| formula | symmetry | functional | remark | magnetic moment per formula unit [μB] |
|---|---|---|---|---|
| α-ferrous sulfate | - | TPSS | other calculations of this phase find no net moment | 4.00 |
| Sr3Co2AmO8 | P1, No. 1 | r2SCAN+U | - | 9.00 |
| BaFe2Sb2 | I4/mmm | TM | not the ground state | 5.24 |
| Pd5Te4 | Pmm2, No. 25 | r²SCAN | - | 0.00 |
| WFeRu6 | P4/mmm, No. 123 | HSE | not the ground state | 3.91 |
| copper gallium sulfide | Pna2_1, No. 33 | r²SCAN | - | 0.00 |
| ZnAl2GeN4 | Pmn21 | r2SCANh | - | 0.00 |
| Sr2La8ZrSi5O26 | P1, No. 1 | r²SCAN | - | 0.00 |
| NaGe2VO6 | C2/c, No. 15 | r2SCAN+U | - | 0.00 |
| RuV2O6 | P2_1/c, No. 14 | r2SCAN+U+rVV10 | - | 2.00 |
| Y4Se2S | R-3m | r2SCAN+rVV10 | - | 1.19 |
| ZnCrP2O7 | P2_1/c, No. 14 | r2SCAN+U | - | 0.00 |
| Cu2SnBi6 | R-3m, No. 166 | r2SCAN+rVV10 | - | 0.00 |
| Th3Ni2CuIn3 | P-62m, No. 189 | r²SCAN | - | 0.00 |
| zircon-type lutetium orthovanadate | - | r²SCAN | - | 0.00 |
| zinc cyanamide | I-42d, No. 122 | r2SCAN+D4 | - | 0.00 |